HSE06 gives monoclinic Lu2Hf2O7 (space group C2/m) a volume of the unit cell of 346.7 Å³, a number of atoms in the cell of 22 and a volume per atom of 15.76 Å³. r2SCAN gives triclinic Zn2Ru2O5 (space group P1) a volume of the unit cell of 817.2 Å³ and a number of formula units Z of 8. PBEsol gives monoclinic Y2ScAlN4 (space group P2/m) a volume of the unit cell of 96.66 Å³ and a number of formula units Z of 1. TM predicts that tetragonal B2PN (space group P-4m2) has a volume of the unit cell of 34.41 Å³ and a number of formula units Z of 1. PET-OMat-S+D3(BJ) (machine-learned potential) gives hexagonal LaLuO3 (space group P-6m2) a volume of the unit cell (Z = 1) of 98.55 Å³ and a volume per atom of 19.71 Å³. r2SCAN predicts that hexagonal Pt2Sn3 (space group P63/mmc) has a volume of the unit cell (Z = 2) of 216.0 Å³ and a volume per atom of 21.60 Å³. r2SCAN+rVV10 gives trigonal TbIn4Te5 (space group P3m1) a volume of the unit cell of 334.3 Å³ and a number of atoms in the cell of 10. r2SCAN predicts that monoclinic Mn2Pt3(CN)6 (space group C2/m) has a volume of the unit cell of 434.9 Å³ and a number of formula units Z of 2. r2SCAN predicts that trigonal Na2RhCuH6 (space group P-3m1) has a volume of the unit cell of 111.4 Å³ and a number of formula units Z of 1. r2SCAN+rVV10 gives monoclinic Hf7ZrFe2Ni2As4 (space group Cm) a volume of the unit cell (32 atoms) of 545.6 Å³. r2SCAN+D3(BJ) gives S (space group R-3) a volume of the unit cell (hexagonal axes) of 415.9 Å³ and a number of atoms in the cell of 18. PBEsol predicts that tetragonal WSe3 (space group P4/nmm) has a volume of the unit cell (Z = 2) of 267.1 Å³.